HfNbSi (Pnma) was studied in PBE, where its cell volume V equals 213.4 Å³ and its number of atoms in the cell equals 12.

Within r²SCAN, NaYTiO4 (Pbcm) is found to have a cell volume V of 348.3 Å³ and a number of atoms in the cell of 28.